Computed values

BaAg2GeS4 (I-42m) | r²SCAN+SOC | ni(600 K) 7.3e+14 cm⁻³ | ni(900 K) 4.2e+16 cm⁻³